First-principles data

Q: What does r2SCAN+rVV10 give for H2 Li1 O4 V1 (P1, No. 1)?
A: The magnetic moment per formula unit is 0.00 μB.

Q: What does GGA-PBEsol give for Cu2 Ge1 Mn2 Sb1 (Pmm2, No. 25) (remark: another spin order may be lower)?
A: The net magnetic moment is 5.36 μB per formula unit.

Q: What does GGA-PBE give for Mg1 N1 Ti3 (Pm3̄m, No. 221)?
A: The total magnetic moment is 0.00 μB/formula unit.

Q: What does r²SCAN give for Ca1 F5 Li2 Na1 (Pmm2, No. 25)?
A: The magnetic moment is 0.00 μB per formula unit.

Task: estimate the r2SCAN+U result for Fe1 Li2 O6 Tc1 (R3, No. 146).
Answer: total spin moment per formula unit 0.00 μB

Q: What does r²SCAN give for Fe3 Ni4 Zn1 (Pmmm, No. 47)?
A: The magnetic moment is 11.1 μB per formula unit.

Q: What does PW91 give for Co1 Li1 Na1 O4 Ti1 (Cm, No. 8) (remark: another spin order may be lower)?
A: The total spin moment per formula unit is 3.00 μB.

Task: estimate the GGA-PBEsol result for Mn5Co3 (Im-3m) (remark: doubtful).
Answer: net moment 13.63 μB/formula unit

Q: What does r²SCAN give for Mg4HgAl2Se8 (P2)?
A: The net moment per formula unit is 0.00 μB.

Task: estimate the AM05 result for Y2Mn3FeAl4C2 (Fmmm) (remark: another spin order may be lower).
Answer: net magnetic moment per f.u. 2.17 μ_B

Q: What does r²SCAN give for Mn1 Na3 Se6 V2 (C2/m, No. 12)?
A: The total spin moment is 8.00 μB/formula unit.

Task: estimate the PBEsol+U+SOC result for C4H12CuN2O4 (P21/c).
Answer: total spin moment per formula unit 1.00 μB

Task: estimate the r2SCAN+rVV10 result for Ag1 Cs1 S3 Te1 (P2₁/c, No. 14).
Answer: total magnetic moment 0.00 μB/formula unit

Task: estimate the r2SCAN+U result for F4 Mn1 Sn1 (P1̄, No. 2).
Answer: magnetic moment 0.00 μB/formula unit

Task: estimate the r²SCAN result for Mg2 S6 V1 Zr1 (R3, No. 146) (remark: another spin order may be lower).
Answer: net moment 1.0 μB/formula unit

Task: estimate the r²SCAN result for manganese ditelluride (Fd3̄m, No. 227).
Answer: magnetic moment per formula unit 3.08 μB

Task: estimate the HSE result for cubic perovskite AgNiF3 (Pm-3m).
Answer: net magnetic moment 0.00 μB per formula unit

Task: estimate the r²SCAN result for Cl1 Cs1 I4 Sn2 (I4/mcm, No. 140).
Answer: total magnetic moment 0.00 μB per formula unit

Q: What does PBE+U give for Ca2 O6 V1 W1 (P2₁/c, No. 14)?
A: The net magnetic moment per f.u. is 0.00 μ_B.

Task: estimate the HSE result for Ba1 Cu1 Se3 Y1 (Cmcm, No. 63).
Answer: net moment per formula unit 0.00 μB

Task: estimate the r²SCAN result for MnSi2 (I4/mmm).
Answer: magnetic moment per formula unit 0.00 μB

Q: What does r²SCAN give for Ge3 Ni12 Ta1 (P4/mmm, No. 123)?
A: The total magnetic moment is 0.00 μB per formula unit.

Q: What does r²SCAN give for Ni1 Sc5 Si2 (Amm2, No. 38)?
A: The magnetic moment per formula unit is 0.00 μB.

Q: What does r²SCAN give for RbFe2P4 (I4/mmm)?
A: The net magnetic moment is 0.00 μB/formula unit.